orthorhombic La4O4SSe2 in Amm2, electrons as charge carriers
functional: r²SCAN with spin–orbit coupling
Seebeck coefficient at 300 K and a carrier concentration of 1e+18 cm⁻³: -482 μV K⁻¹
Seebeck coefficient at 300 K and a carrier concentration of 1e+19 cm⁻³: -289 μV K⁻¹
Seebeck coefficient at 300 K and a carrier concentration of 1e+20 cm⁻³: -131 μV K⁻¹
Seebeck coefficient at 300 K and a carrier concentration of 1e+21 cm⁻³: -41 μV K⁻¹

monoclinic CaSe6Sn5 in C2/m, hole-type charge carriers
functional: HSE06 with spin–orbit coupling
Seebeck coefficient at 300 K and a carrier concentration of 1e+18 cm⁻³: 290 μV K⁻¹
Seebeck coefficient at 300 K and a carrier concentration of 1e+19 cm⁻³: 158 μV K⁻¹
Seebeck coefficient at 300 K and a carrier concentration of 1e+20 cm⁻³: 88 μV K⁻¹
Seebeck coefficient at 300 K and a carrier concentration of 1e+21 cm⁻³: 31 μV K⁻¹

orthorhombic Ga2S3 in Imm2, hole-type charge carriers
functional: HSE06 with spin–orbit coupling
Seebeck coefficient at 300 K and a carrier concentration of 1e+18 cm⁻³: 573 μV K⁻¹
Seebeck coefficient at 300 K and a carrier concentration of 1e+19 cm⁻³: 376 μV K⁻¹
Seebeck coefficient at 300 K and a carrier concentration of 1e+20 cm⁻³: 191 μV K⁻¹
Seebeck coefficient at 300 K and a carrier concentration of 1e+21 cm⁻³: 62 μV K⁻¹

orthorhombic BaO5Ti2 in Pnma, electrons as charge carriers
functional: r²SCAN with spin–orbit coupling
Seebeck coefficient at 300 K and a carrier concentration of 1e+18 cm⁻³: -613 μV K⁻¹
Seebeck coefficient at 300 K and a carrier concentration of 1e+19 cm⁻³: -415 μV K⁻¹
Seebeck coefficient at 300 K and a carrier concentration of 1e+20 cm⁻³: -224 μV K⁻¹
Seebeck coefficient at 300 K and a carrier concentration of 1e+21 cm⁻³: -69 μV K⁻¹

γ-Zr(H2PO4)(PO4)·2H2O, electrons as charge carriers
functional: HSE06 with spin–orbit coupling
remark: The electrons are so heavy that they may hop rather than move in bands, which the calculation assumes
Seebeck coefficient at 300 K and a carrier concentration of 1e+18 cm⁻³: -704 μV K⁻¹
Seebeck coefficient at 300 K and a carrier concentration of 1e+19 cm⁻³: -506 μV K⁻¹
Seebeck coefficient at 300 K and a carrier concentration of 1e+20 cm⁻³: -307 μV K⁻¹
Seebeck coefficient at 300 K and a carrier concentration of 1e+21 cm⁻³: -120 μV K⁻¹

monoclinic Rb2Se4Te in C2/m, hole-type charge carriers
functional: r²SCAN with spin–orbit coupling
remark: The undoped crystal's own electrons and holes change the coefficient by 10 μV/K or more up to 10¹⁸ per cm³ at 900 K, and the second set's often at heavier doping and lower temperature too. Those values hang on the gap, and on giving electrons and holes the same relaxation time. r2SCAN usually makes a gap too narrow. HSE06 gives these bands a gap of 1.62 eV
Seebeck coefficient at 300 K and a carrier concentration of 1e+18 cm⁻³: 577 μV K⁻¹
Seebeck coefficient at 300 K and a carrier concentration of 1e+19 cm⁻³: 384 μV K⁻¹
Seebeck coefficient at 300 K and a carrier concentration of 1e+20 cm⁻³: 214 μV K⁻¹
Seebeck coefficient at 300 K and a carrier concentration of 1e+21 cm⁻³: 81 μV K⁻¹

α-Na2O4U, hole-type charge carriers
functional: r²SCAN with spin–orbit coupling
Seebeck coefficient at 300 K and a carrier concentration of 1e+18 cm⁻³: 658 μV K⁻¹
Seebeck coefficient at 300 K and a carrier concentration of 1e+19 cm⁻³: 460 μV K⁻¹
Seebeck coefficient at 300 K and a carrier concentration of 1e+20 cm⁻³: 266 μV K⁻¹
Seebeck coefficient at 300 K and a carrier concentration of 1e+21 cm⁻³: 96 μV K⁻¹

trigonal Bi2Pb2Se5 in P-3m1, electrons as charge carriers
functional: HSE06 with spin–orbit coupling
Seebeck coefficient at 300 K and a carrier concentration of 1e+18 cm⁻³: -270 μV K⁻¹
Seebeck coefficient at 300 K and a carrier concentration of 1e+19 cm⁻³: -113 μV K⁻¹
Seebeck coefficient at 300 K and a carrier concentration of 1e+20 cm⁻³: -40 μV K⁻¹

orthorhombic BaN4ZnZr2 in Cmcm, electrons as charge carriers
functional: HSE06 with spin–orbit coupling
Seebeck coefficient at 300 K and a carrier concentration of 1e+18 cm⁻³: -414 μV K⁻¹
Seebeck coefficient at 300 K and a carrier concentration of 1e+19 cm⁻³: -223 μV K⁻¹
Seebeck coefficient at 300 K and a carrier concentration of 1e+20 cm⁻³: -75 μV K⁻¹

tetragonal FPSrZn in P4/nmm, hole-type charge carriers
functional: r²SCAN with spin–orbit coupling
remark: The undoped crystal's own electrons and holes change the coefficient by 10 μV/K or more up to 10¹⁸ per cm³ at 900 K, and the second set's often at heavier doping and lower temperature too. Those values hang on the gap, and on giving electrons and holes the same relaxation time. r2SCAN usually makes a gap too narrow. HSE06 gives these bands a gap of 1.69 eV
Seebeck coefficient at 300 K and a carrier concentration of 1e+18 cm⁻³: 627 μV K⁻¹
Seebeck coefficient at 300 K and a carrier concentration of 1e+19 cm⁻³: 429 μV K⁻¹
Seebeck coefficient at 300 K and a carrier concentration of 1e+20 cm⁻³: 233 μV K⁻¹
Seebeck coefficient at 300 K and a carrier concentration of 1e+21 cm⁻³: 55 μV K⁻¹

monoclinic AgF5Ge in C2/c, electrons as charge carriers
functional: r²SCAN with spin–orbit coupling
Seebeck coefficient at 300 K and a carrier concentration of 1e+18 cm⁻³: -417 μV K⁻¹
Seebeck coefficient at 300 K and a carrier concentration of 1e+19 cm⁻³: -225 μV K⁻¹
Seebeck coefficient at 300 K and a carrier concentration of 1e+20 cm⁻³: -75 μV K⁻¹

AgZrF5 in Immm, electrons
functional: r²SCAN with spin–orbit coupling
Seebeck coefficient at 300 K and a carrier concentration of 1e+18 cm⁻³: -445 μV K⁻¹
Seebeck coefficient at 300 K and a carrier concentration of 1e+19 cm⁻³: -252 μV K⁻¹
Seebeck coefficient at 300 K and a carrier concentration of 1e+20 cm⁻³: -90 μV K⁻¹
Seebeck coefficient at 300 K and a carrier concentration of 1e+21 cm⁻³: -71 μV K⁻¹

triclinic Ca2O7S2 in P-1, hole-type charge carriers
functional: r²SCAN with spin–orbit coupling
remark: The holes are so heavy that they may hop rather than move in bands, which the calculation assumes
Seebeck coefficient at 300 K and a carrier concentration of 1e+18 cm⁻³: 694 μV K⁻¹
Seebeck coefficient at 300 K and a carrier concentration of 1e+19 cm⁻³: 495 μV K⁻¹
Seebeck coefficient at 300 K and a carrier concentration of 1e+20 cm⁻³: 298 μV K⁻¹
Seebeck coefficient at 300 K and a carrier concentration of 1e+21 cm⁻³: 107 μV K⁻¹

xenotime O4PTb, electrons as charge carriers
functional: r²SCAN with spin–orbit coupling
Seebeck coefficient at 300 K and a carrier concentration of 1e+18 cm⁻³: -672 μV K⁻¹
Seebeck coefficient at 300 K and a carrier concentration of 1e+19 cm⁻³: -474 μV K⁻¹
Seebeck coefficient at 300 K and a carrier concentration of 1e+20 cm⁻³: -280 μV K⁻¹
Seebeck coefficient at 300 K and a carrier concentration of 1e+21 cm⁻³: -110 μV K⁻¹

triclinic Bi4MgO8 in P-1, electrons as charge carriers
functional: r²SCAN with spin–orbit coupling
remark: The undoped crystal's own electrons and holes change the coefficient by 10 μV/K or more up to 10¹⁸ per cm³ at 900 K, and the second set's often at heavier doping and lower temperature too. Those values hang on the gap, and on giving electrons and holes the same relaxation time. r2SCAN usually makes a gap too narrow. HSE06 gives these bands a gap of 1.68 eV
Seebeck coefficient at 300 K and a carrier concentration of 1e+18 cm⁻³: -544 μV K⁻¹
Seebeck coefficient at 300 K and a carrier concentration of 1e+19 cm⁻³: -347 μV K⁻¹
Seebeck coefficient at 300 K and a carrier concentration of 1e+20 cm⁻³: -160 μV K⁻¹
Seebeck coefficient at 300 K and a carrier concentration of 1e+21 cm⁻³: -41 μV K⁻¹

orthorhombic Ag2HgO4Si in Fmm2, hole-type charge carriers
functional: HSE06 with spin–orbit coupling
Seebeck coefficient at 300 K and a carrier concentration of 1e+18 cm⁻³: 628 μV K⁻¹
Seebeck coefficient at 300 K and a carrier concentration of 1e+19 cm⁻³: 431 μV K⁻¹
Seebeck coefficient at 300 K and a carrier concentration of 1e+20 cm⁻³: 243 μV K⁻¹
Seebeck coefficient at 300 K and a carrier concentration of 1e+21 cm⁻³: 109 μV K⁻¹

orthorhombic CuN7P4 in Pmn21, electrons as charge carriers
functional: HSE06 with spin–orbit coupling
Seebeck coefficient at 300 K and a carrier concentration of 1e+18 cm⁻³: -676 μV K⁻¹
Seebeck coefficient at 300 K and a carrier concentration of 1e+19 cm⁻³: -478 μV K⁻¹
Seebeck coefficient at 300 K and a carrier concentration of 1e+20 cm⁻³: -286 μV K⁻¹
Seebeck coefficient at 300 K and a carrier concentration of 1e+21 cm⁻³: -118 μV K⁻¹

Pt3In7 in Im-3m, electrons
functional: r²SCAN with spin–orbit coupling
remark: The undoped crystal's own electrons and holes change the coefficient by 10 μV/K or more up to 10²¹ per cm³ at 300 K, up to 10²¹ at 600 K and up to 10²¹ at 900 K, and the second set's often at heavier doping and lower temperature too. Those values, of which some even have their sign reversed, hang on the overlap, and on giving electrons and holes the same relaxation time. HSE06 gives these bands no gap
Seebeck coefficient at 300 K and a carrier concentration of 1e+18 cm⁻³: 0 μV K⁻¹
Seebeck coefficient at 300 K and a carrier concentration of 1e+19 cm⁻³: 0 μV K⁻¹
Seebeck coefficient at 300 K and a carrier concentration of 1e+20 cm⁻³: -1 μV K⁻¹
Seebeck coefficient at 300 K and a carrier concentration of 1e+21 cm⁻³: 1 μV K⁻¹

orthorhombic P3Tc in Pnma, hole-type charge carriers
functional: HSE06 with spin–orbit coupling
Seebeck coefficient at 300 K and a carrier concentration of 1e+18 cm⁻³: 544 μV K⁻¹
Seebeck coefficient at 300 K and a carrier concentration of 1e+19 cm⁻³: 348 μV K⁻¹
Seebeck coefficient at 300 K and a carrier concentration of 1e+20 cm⁻³: 169 μV K⁻¹
Seebeck coefficient at 300 K and a carrier concentration of 1e+21 cm⁻³: 61 μV K⁻¹

GaAl3P4 in P-43m, holes
functional: HSE06 with spin–orbit coupling
Seebeck coefficient at 300 K and a carrier concentration of 1e+18 cm⁻³: 570 μV K⁻¹
Seebeck coefficient at 300 K and a carrier concentration of 1e+19 cm⁻³: 374 μV K⁻¹
Seebeck coefficient at 300 K and a carrier concentration of 1e+20 cm⁻³: 192 μV K⁻¹
Seebeck coefficient at 300 K and a carrier concentration of 1e+21 cm⁻³: 58 μV K⁻¹

BiInSe3 in R3m, electrons
functional: r²SCAN with spin–orbit coupling
remark: The undoped crystal's own electrons and holes change the coefficient by 10 μV/K or more up to 10¹⁸ per cm³ at 600 K and up to 10¹⁹ at 900 K, and the second set's often at heavier doping and lower temperature too. Those values hang on the gap, and on giving electrons and holes the same relaxation time. r2SCAN usually makes a gap too narrow. HSE06 gives these bands a gap of 0.64 eV
Seebeck coefficient at 300 K and a carrier concentration of 1e+18 cm⁻³: -347 μV K⁻¹
Seebeck coefficient at 300 K and a carrier concentration of 1e+19 cm⁻³: -160 μV K⁻¹
Seebeck coefficient at 300 K and a carrier concentration of 1e+20 cm⁻³: -63 μV K⁻¹
Seebeck coefficient at 300 K and a carrier concentration of 1e+21 cm⁻³: -39 μV K⁻¹

trigonal BaMgO8Si2Sr2 in P-3m1, electrons as charge carriers
functional: r²SCAN with spin–orbit coupling
Seebeck coefficient at 300 K and a carrier concentration of 1e+18 cm⁻³: -385 μV K⁻¹
Seebeck coefficient at 300 K and a carrier concentration of 1e+19 cm⁻³: -196 μV K⁻¹
Seebeck coefficient at 300 K and a carrier concentration of 1e+20 cm⁻³: -60 μV K⁻¹

BiPdSbO6 in P312, holes
functional: r²SCAN with spin–orbit coupling
remark: The undoped crystal's own electrons and holes change the coefficient by 10 μV/K or more up to 10¹⁹ per cm³ at 900 K, and the second set's often at heavier doping and lower temperature too. Those values hang on the gap, and on giving electrons and holes the same relaxation time. r2SCAN usually makes a gap too narrow. HSE06 gives these bands a gap of 1.62 eV
Seebeck coefficient at 300 K and a carrier concentration of 1e+18 cm⁻³: 645 μV K⁻¹
Seebeck coefficient at 300 K and a carrier concentration of 1e+19 cm⁻³: 447 μV K⁻¹
Seebeck coefficient at 300 K and a carrier concentration of 1e+20 cm⁻³: 254 μV K⁻¹
Seebeck coefficient at 300 K and a carrier concentration of 1e+21 cm⁻³: 103 μV K⁻¹

rhombohedral AuO2Y in R-3m, electrons as charge carriers
functional: HSE06 with spin–orbit coupling
Seebeck coefficient at 300 K and a carrier concentration of 1e+18 cm⁻³: -498 μV K⁻¹
Seebeck coefficient at 300 K and a carrier concentration of 1e+19 cm⁻³: -303 μV K⁻¹
Seebeck coefficient at 300 K and a carrier concentration of 1e+20 cm⁻³: -127 μV K⁻¹
Seebeck coefficient at 300 K and a carrier concentration of 1e+21 cm⁻³: -32 μV K⁻¹